At the r²SCAN level, tetragonal MgTi2Sn in P4/mmm shows an energy above hull of 87 meV/atom, a cohesive energy of 3.79 eV/atom, a states at Fermi level of 0.61 per eV per atom, an unenhanced Sommerfeld coefficient of 5.72 mJ/(mol K²), a density of 5.19 g/cm³ and a formation energy with spin-orbit coupling of -0.207 eV/atom.
At the r²SCAN level, Ir2CuAl8 in Immm shows an energy above hull of 93 meV/atom, a cohesive energy of 4.77 eV/atom, a states at Fermi level of 0.18 per eV per atom, an unenhanced Sommerfeld coefficient of 4.6 mJ/(mol K²), a density of 6.71 g/cm³ and a formation energy with spin-orbit coupling of -0.498 eV/atom.
At the r2SCAN+U, harmonic, at constant volume level, La2CoGaO6 in R-3 shows a harmonic heat capacity at 298 K by r2SCAN+U of 198 J/(mol K).
According to r2SCAN+rVV10, monoclinic K2USe3 in C2/m has an energy above hull of 0.0 meV/atom, a cohesive energy of 4.27 eV/atom, a states at Fermi level of 0.16 per eV per atom, an unenhanced Sommerfeld coefficient of 2.28 mJ/(mol K²), a density of 5.01 g/cm³ and a formation energy with spin-orbit coupling of -1.610 eV/atom.
According to r²SCAN, tetragonal CaGeAs in P4/nmm has an energy above hull of 111 meV/atom, a cohesive energy of 3.70 eV/atom, a states at Fermi level of 0.26 per eV per atom, an unenhanced Sommerfeld coefficient of 1.83 mJ/(mol K²) and a density of 4.28 g/cm³.
According to PET-OMAD-S (machine-learned potential), hexagonal MgMoN2 in P63/mmc (at 12 GPa) has an entropy at 298.15 K of 44.60 J/(mol K).
According to PBEsol+DMFT, orthorhombic FeRuIr6 in Cmmm (remark: not the ground state) has an electronic heat capacity coefficient γ of 29.776 mJ/(mol K²).
At the r²SCAN level, MnP-type RhSb shows an isochoric heat capacity (50 K) of 16.8 J/(mol K), an isochoric heat capacity (100 K) of 35.4 J/(mol K), an isochoric heat capacity (200 K) of 45.4 J/(mol K), an isochoric heat capacity (298 K) of 47.8 J/(mol K), an isochoric heat capacity (600 K) of 49.4 J/(mol K) and an isochoric heat capacity (1000 K) of 49.6 J/(mol K).
At the r²SCAN level, Ba2Pt2In in Immm shows an energy above hull of 63 meV/atom, a cohesive energy of 4.36 eV/atom, a states at Fermi level of 0.58 per eV per atom, an unenhanced Sommerfeld coefficient of 6.80 mJ/(mol K²), a density of 9.33 g/cm³ and a formation energy with spin-orbit coupling of -0.754 eV/atom.
At the r²SCAN level, amorphous Cu56Ca32B12 (remark: a learned potential made the glass) shows a states at Fermi level of 0.41 per eV per atom and a bare Sommerfeld coefficient of 1.17 ×10⁻⁴ k_B/K per atom.
At the r²SCAN level, Mg4PtSn in C2/c shows an energy above hull of 67 meV/atom, a cohesive energy of 3.06 eV/atom, a states at Fermi level of 0.33 per eV per atom, an unenhanced Sommerfeld coefficient of 4.62 mJ/(mol K²), a density of 5.20 g/cm³ and a formation energy with spin-orbit coupling of -0.424 eV/atom.
According to r2SCAN+rVV10, monoclinic Ag2TeSe2 in C2/m has an energy above hull of 86 meV/atom, a cohesive energy of 2.85 eV/atom, a states at Fermi level of 0.21 per eV per atom, an unenhanced Sommerfeld coefficient of 2.50 mJ/(mol K²), a density of 6.95 g/cm³ and a formation energy with spin-orbit coupling of 0.000 eV/atom.
At the r2SCAN+DMFT at 600 K with a fixed double counting level, tetragonal Ti4MnIn3 in P4/mmm (double counting: fixed, bands: r2scan, kelvin: 600) shows a magnetic ions' share of the states at the poorer edge of the gap by DMFT, taken as 0 if there is no gap or a wide band sets it of 0.00 % and an electronic heat capacity coefficient by DMFT of 48 mJ/(mol K²).
At the r2SCAN+rVV10 level, tetragonal Ca8Bi5Te in I-4 shows an energy above hull of 0.0 meV/atom, a cohesive energy of 3.53 eV/atom, a states at Fermi level of 0.44 per eV per atom, an unenhanced Sommerfeld coefficient of 14.6 mJ/(mol K²), a density of 5.66 g/cm³ and a formation energy with spin-orbit coupling of -1.175 eV/atom.
According to r²SCAN, orthorhombic TiCu2Al3 in Cmmm has an energy above hull of 71 meV/atom, a cohesive energy of 4.17 eV/atom, a states at Fermi level of 0.48 per eV per atom, an unenhanced Sommerfeld coefficient of 6.78 mJ/(mol K²) and a density of 5.04 g/cm³.
At the PBEsol+DMFT level, tetragonal ZrTi2B2 in I4/mmm shows an electronic heat capacity coefficient γ of 10.635 mJ/(mol K²).